Computed values

r2SCAN meta-GGA run on BeLi2F4 (space group Cm, #8) finished: cell volume V (Z = 4) = 248.4 Å³, volume per atom = 8.870 Å³
r2SCAN meta-GGA run on Rh2TbP2 (space group P4/nmm, #129) finished: volume of the conventional unit cell = 159.1 Å³, number of formula units Z = 2
r2SCAN+rVV10 run on Zr4AsTe5 (space group C2/m) finished: unit cell volume (20 atoms) = 544.6 Å³, volume per atom = 27.23 Å³
DFT (PBEsol) run on Ni5Mn2Si (space group Pbam, #55) finished: unit cell volume = 176.4 Å³, number of atoms in the cell = 16
r2SCAN meta-GGA run on Ni3C (space group R-3c, #167) finished: unit cell volume (hexagonal axes, Z = 6) = 230.9 Å³
DFT (PBEsol) run on In4As3Sb (space group R3m, #160) finished: unit cell volume (hexagonal axes) = 715.3 Å³, number of atoms in the cell = 24, volume per atom = 29.80 Å³
r2SCAN meta-GGA run on Zr4ThBa2N8 (space group I4mm, #107) finished: unit cell volume = 487.5 Å³, number of formula units Z = 2, volume per atom = 16.25 Å³
PET-MAD-S 1.6 (machine-learned potential) run on Zr3TiC2Sn2 (space group P3m1, #156) finished: unit cell volume (8 atoms) = 138.8 Å³
WC run on ScGa3Al2N6 (space group P-4m2) finished: unit-cell volume (12 atoms) = 141.0 Å³
r2SCAN meta-GGA run on In7Ir2Zr (space group I4/mmm, #139) finished: unit-cell volume = 435.0 Å³, number of formula units Z = 2, volume per atom = 21.75 Å³
DFT (PBEsol) run on Al5PSbAs3 (space group Cm, #8) finished: volume of the unit cell = 470.8 Å³, number of formula units Z = 2
r2SCAN meta-GGA run on Co3Rh4Ge (space group I4/mmm) finished: cell volume = 209.6 Å³, number of atoms in the cell = 16
r2SCAN meta-GGA run on TiZnSr3N4 (space group P4/nmm, #129) finished: volume of the unit cell (18 atoms) = 306.2 Å³
r2SCAN+rVV10 run on CuRu3 (space group Pmm2, #25) finished: unit cell volume = 52.30 Å³, number of atoms in the cell = 4
r2SCAN meta-GGA run on FeDyO3 (space group Pnma, #62) finished: conventional cell volume (20 atoms) = 223.4 Å³, volume per atom = 11.17 Å³
DFT (PBEsol) run on NiHgF6 (space group R-3) finished: unit cell volume (hexagonal axes) = 304.4 Å³, number of atoms in the cell = 24
DFT (PBEsol) run on Mg2BaSb2 (space group P-3m1, #164) finished: unit cell volume = 158.2 Å³, number of atoms in the cell = 5
HSE12s run on Zn2Ca2Ba (space group Cmmm, #65) finished: volume of the unit cell = 353.3 Å³, number of formula units Z = 2
r2SCAN meta-GGA run on ScIn2AlGaN5 (space group Cm) finished: conventional cell volume = 266.3 Å³, number of atoms in the cell = 20
DFT-LDA run on C16H22Br6F2N2Sn (space group P-1) finished: unit cell volume (Z = 1) = 551.6 Å³
HSE06 hybrid DFT run on Ti2GeSi3 (space group Pmm2) finished: volume of the unit cell = 86.12 Å³, number of atoms in the cell = 6, volume per atom = 14.35 Å³
DFT (PBE) run on BiAgCs2Br6 double perovskite finished: unit-cell volume (40 atoms) = 1512 Å³
AM05 run on ZnSiN2 (space group R3m) finished: volume of the unit cell (hexagonal axes, Z = 3) = 125.7 Å³
BLYP run on stibnite Sb2S3 (remark: it relaxed far from the starting structure) finished: cell volume V (20 atoms) = 664.0 Å³
HSE06 hybrid DFT run on AuRbC2 (space group P4/mmm, #123) finished: cell volume V (4 atoms) = 108.1 Å³
r2SCAN meta-GGA run on Ga2HgO4 (space group Fd-3m, #227) finished: unit cell volume (Z = 8) = 659.1 Å³
DFT (PBEsol) run on Cd4SSe2Te (space group I-42m, #121) finished: unit cell volume = 459.0 Å³, number of formula units Z = 2
r2SCAN meta-GGA run on Cu4LaSr (space group Pmmm, #47) finished: conventional cell volume (Z = 1) = 127.8 Å³
r2SCAN meta-GGA run on PdAg2Bi3 (space group P63/mcm) finished: unit cell volume = 297.4 Å³, number of formula units Z = 2, volume per atom = 24.78 Å³
DFT (PBEsol) run on WMoO6 (space group P4mm, #99) finished: volume of the conventional unit cell = 111.3 Å³, number of formula units Z = 1
r2SCAN meta-GGA run on GaTa (space group Cmmm, #65) finished: unit cell volume = 65.40 Å³, number of formula units Z = 2
HSE06 hybrid DFT run on ZnAu2Sc2In3 (space group P-4m2, #115) finished: conventional cell volume = 159.9 Å³, number of formula units Z = 1